V4Mn3NdO12 [No. 148] was studied in r²SCAN+U, where its hole eff. mass (ab plane) equals 9.2 m0 and its effective hole mass along the crystallographic c axis equals 6.2 m0.
Ca2SBr2 [No. 166] was studied in r²SCAN+rVV10, where its hole eff. mass (ab plane) equals 2.1 m0 and its effective hole mass along the crystallographic c axis equals 0.64 m0.